Meep, on r2SCAN+U with the gap of HSE06 gives Ga₂Mn₃O₈ (C2/m) a polarization extinction ratio (PER) of the wire grid at 365 nm of 1.3 dB and a WGP transmittance at 365 nm of 94 %.

Meep, on r2SCAN gives Al₆CaLa₃O₁₀Si₆Th₄ (R3m) a polarization extinction ratio (PER) of the wire grid at 365 nm of 31.5 dB and a WGP transmittance at 365 nm of 65 %.

Meep, on r2SCAN predicts that HoFe2Al (Pmma) has a polarization extinction ratio (PER) of the wire grid at 365 nm of 28.9 dB and a WGP transmittance at 365 nm of 67 %.

Meep, on r2SCAN+rVV10 predicts that Ru₂Ta (Pnma) has a polarization extinction ratio (PER) of the wire grid at 365 nm of 44.5 dB and a WGP transmittance at 365 nm of 62 %.

Meep, on r2SCAN predicts that As₄Ba₂Fe₂OTi₂ (I4/mmm) has a polarization extinction ratio (PER) of the wire grid at 365 nm of 22.7 dB and a WGP transmittance at 365 nm of 66 %.

Meep, on r2SCAN predicts that BiSc₂Tm (P4/mmm) has a polarization extinction ratio (PER) of the wire grid at 365 nm of 31.1 dB and a WGP transmittance at 365 nm of 65 %.